DFT results

compound; symmetry; case; method; result
Gd6IrO12; R-3; (0001) surface plane, terminated by 3 O over 3 O and 3 Gd; r²SCAN; surface energy 0.87 J m-2
HfTiZr2O2; Pm; -; LDA (VWN); theoretical band-gap energy 0.00 eV